Computed values

Q: What does r2SCAN+rVV10 give for VPdSb2 [P-3m1]?
A: The site magnetic moment (max.) is 2.21 μB, the magnetisation μ0M is 0.00 T, the magnitude of the spin polarization at the Fermi level is 0.00 % and the energy change from FM to the most stable non-FM ordering is -34 meV per magnetic atom.

Q: What does r2SCAN give for Rb6Ti7Te14 [P-3] (remark: the magnetic order is undecided)?
A: The site magnetic moment (max.) is 0.90 μB, the magnetisation μ0M is 0.08 T and the energy change from FM to the most stable non-FM ordering is 0.0 meV per magnetic atom.